{"formula": "orthorhombic Na3Pm2(BO3)3", "sg": "Amm2, #38", "xc": "r²SCAN", "density-of-states mass of conduction electrons [m_e]": 0.55, "conduction-band effective DOS at 300 K [per cm³]": 1e+19, "energy separation to the next conduction band [eV]": 1.64, "hole eff. mass [m_e]": 3.2, "density of states effective mass of holes [m_e]": 4.0, "hole effective density of states (Nv) at 300 K [per cm³]": 2e+20}